Calculated properties

Calculations on tetragonal V2S in P4/nmm, no. 129 with PBEsol+DMFT yield an electronic specific heat coefficient of 6.474 mJ/(mol K²).
Calculations on orthorhombic Fe2Ir in Cmcm, no. 63 with PBEsol+DMFT (remark: not the ground state) yield an electronic specific heat coefficient of 14.466 mJ/(mol K²).
With PBEsol+DMFT, we obtain for trigonal NiS2 (nickel disulfide) in P-3m1, no. 164 (on the lattice of NiSe2) an electronic specific heat coefficient of 4.590 mJ/(mol K²).
Calculations on trigonal Mo2CrRuN4 in P3m1, no. 156 (P3m1 order with 9% unlike pairs) with PBEsol+DMFT yield an electronic specific heat coefficient of 19.704 mJ/(mol K²).
With PBEsol+DMFT, we obtain for tetragonal MgNi2P2 in I4/mmm, no. 139 an electronic specific heat coefficient of 5.475 mJ/(mol K²).
Calculations on TiTaSe4 in P-1 with PBEsol+DMFT yield an electronic specific heat coefficient of 6.828 mJ/(mol K²).
With PBEsol+DMFT, we obtain for tetragonal HfTiP in P4/nmm, no. 129 an electronic specific heat coefficient of 3.942 mJ/(mol K²).
Calculations on NbIrCuAl5 in P3m1 with PBEsol+DMFT yield an electronic specific heat coefficient of 11.408 mJ/(mol K²).
With PBEsol+DMFT, we obtain for a 2D sheet of rhombohedral NbV3Te8 in R-3m, no. 166 (1 layer) an electronic specific heat coefficient of 84.05 mJ/(mol K²).
With PBEsol+DMFT, we obtain for orthorhombic Cu3MoN4 in Pmn2_1, no. 31 an electronic specific heat coefficient of 14.784 mJ/(mol K²).
With PBEsol+DMFT, we obtain for monoclinic NiAg2CuO4 in P2/m, no. 10 (+1% biaxial strain in the (001) plane) an electronic specific heat coefficient of 16.088 mJ/(mol K²).
With PBEsol+DMFT, we obtain for orthorhombic RuWO4 in Cmmm, no. 65 (1 + 1 superlattice) an electronic specific heat coefficient of 9.774 mJ/(mol K²).